First-principles data

* ordered V₆Mo₀.₅W₀.₅ (No. 2): PBEsol+DMFT largest screened d-shell local moment in the paramagnetic phase 0.309 Bohr magnetons, largest instantaneous d-shell magnetic moment 1.910 Bohr magnetons, quasi-particle mass in units of the bare band mass 1.317
* ordered GeTe₀.₅Se₀.₅ (No. 160), mobile electrons: r²SCAN with spin–orbit coupling (remark: The undoped crystal's own electrons and holes change the coefficient by 10 μV/K or more up to 10¹⁸ per cm³ at 300 K, up to 10¹⁹ at 600 K and up to 10²⁰ at 900 K, and the second set's often at heavier doping and lower temperature too. Those values hang on the gap, and on giving electrons and holes the same relaxation time. r2SCAN usually makes a gap too narrow. HSE06 gives these bands a gap of 0.30 eV) Seebeck coefficient α for a doping density of 1e+18/cm³ at 900 K -92 μV K⁻¹, Seebeck coefficient α for a doping density of 1e+19/cm³ at 900 K -120 μV K⁻¹, Seebeck coefficient α for a doping density of 1e+20/cm³ at 900 K -202 μV K⁻¹, Seebeck coefficient α for a doping density of 1e+21/cm³ at 900 K -95 μV K⁻¹